Computed values

diamond-cubic Ge [Fd-3m] by PBEsol+SOC => conventional cell volume 185.3 Å³, number of atoms in the cell 8, volume per atom 23.17 Å³
Hf3Zr3FeBi2 [P-62m] by LDA => volume of the conventional unit cell (Z = 1) 186.1 Å³
CoB9N9 [R3m] by r²SCAN => cell volume V (hexagonal axes) 357.4 Å³, number of atoms in the cell 57
CdZn3O4 [Cm] by vdW-DF2 => unit cell volume 228.6 Å³, number of formula units Z 2
Hf4NbN4 [I4/m] by r²SCAN => unit-cell volume 226.2 Å³, number of formula units Z 2
In3PAsSb [Imm2] by GGA-PBE => conventional cell volume 368.2 Å³, number of formula units Z 2
Ce3MgAlS7 [P63] by r²SCAN => conventional cell volume (Z = 2) 543.8 Å³
BaSnZrNbO6 [P4mm] by SevenNet-0 (machine-learned potential) => conventional cell volume (10 atoms) 147.2 Å³
CuSe2Br [P21/c] by HSEsol => unit cell volume (16 atoms) 404.0 Å³
Li2HfZn3 [P4/mmm] by OFR2 => volume of the unit cell (Z = 1) 90.00 Å³
AgCuIn2S4 [I-42m] by GGA-PBEsol => unit-cell volume (Z = 2) 355.3 Å³, volume per atom 22.21 Å³
LiZnSiPN4 [I-4] by r²SCAN => unit cell volume 155.7 Å³, number of atoms in the cell 16